Computed values

Task: estimate the r²SCAN result for MgGeF₆ [R3̄].
Answer: conventional cell volume (hexagonal axes, Z = 3) 285.1 Å³

Q: What does PW91 give for fcc Ag?
A: The unit cell volume (4 atoms) is 71.20 Å³.

Task: estimate the r²SCAN+rVV10 result for GdFrTe₂ [R3̄m].
Answer: volume of the conventional unit cell (hexagonal axes, 12 atoms) 485.0 Å³

Task: estimate the r²SCAN result for Sn₂Ni₂NbY [R3m].
Answer: conventional cell volume (hexagonal axes, 18 atoms) 350.5 Å³ and volume per atom 19.47 Å³

Task: estimate the PBEsol result for FeAlAg₂S₄ [I4̄].
Answer: unit cell volume (16 atoms) 326.4 Å³

Task: estimate the r²SCAN result for SnLaGe₂ [P4/mmm].
Answer: unit cell volume 95.16 Å³ and number of atoms in the cell 4

Q: What does r²SCAN give for PdFr₂H₄ [I4/mmm]?
A: The volume of the unit cell is 364.7 Å³ and the number of formula units Z is 2.

Q: What does PBEsol give for Sc3Ru2Ga [P4/mmm]?
A: The unit cell volume (6 atoms) is 100.2 Å³.

Q: What does r²SCAN+U give for Sr2FeAlO5 [Ima2]?
A: The unit cell volume (36 atoms) is 472.3 Å³.

Q: What does HSE06 give for Sn₃PdO₈ [Cmmm]?
A: The cell volume V is 278.9 Å³ and the number of atoms in the cell is 24.

Q: What does HSEsol+SOC give for La3Au2Sn4 [C2/m]?
A: The volume of the conventional unit cell is 485.2 Å³ and the number of atoms in the cell is 18.

Task: estimate the rev-vdW-DF2 result for Y₆C₃SeS₂ [C2/m].
Answer: cell volume 458.2 Å³, number of atoms in the cell 24 and volume per atom 19.09 Å³

Task: estimate the optPBE-vdW result for InCoMn₂ [F4̄3m] (remark: not the ground state).
Answer: unit cell volume (Z = 4) 235.5 Å³

Task: estimate the r²SCAN+rVV10 result for Zn₂TeS [P4̄m2].
Answer: cell volume V 94.00 Å³ and number of formula units Z 1

Task: estimate the SevenNet-0 (machine-learned potential) result for Mo₂WTa [Fm3̄m].
Answer: volume of the unit cell 263.5 Å³, number of atoms in the cell 16 and volume per atom 16.47 Å³

Task: estimate the r²SCAN result for GaCr₂C [R3̄m].
Answer: unit cell volume (hexagonal axes, Z = 3) 142.8 Å³

Q: What does CHGNet 0.3.0 (machine-learned potential) give for 4H-Ba₀.₅Sr₀.₅MnO₃ (remark: not the ground state)?
A: The unit cell volume (20 atoms) is 258.5 Å³ and the volume per atom is 12.93 Å³.

Task: estimate the rev-vdW-DF2 result for PbO [Cmce].
Answer: volume of the conventional unit cell (16 atoms) 305.1 Å³

Task: estimate the r²SCAN result for BaZnGaGe2 [I-4m2].
Answer: unit cell volume (10 atoms) 224.1 Å³

Task: estimate the r²SCAN+rVV10 result for Y₅P₄S [I4/m].
Answer: unit cell volume 447.2 Å³ and number of atoms in the cell 20

Task: estimate the PET-OMat-S (machine-learned potential) result for NiPdMn₂ [P4/mmm].
Answer: cell volume V (Z = 1) 54.61 Å³

Task: estimate the MACE-MPA-0 (machine-learned potential) result for face-centered cubic Ru.
Answer: conventional cell volume 56.14 Å³ and number of atoms in the cell 4

Q: What does PBE give for NiSi₂P₃ [Imm2]?
A: The cell volume (Z = 2) is 210.0 Å³.

Task: estimate the PET-MAD-S 1.6 (machine-learned potential) result for In2AlSb3 [P3m1].
Answer: unit cell volume 198.4 Å³ and number of atoms in the cell 6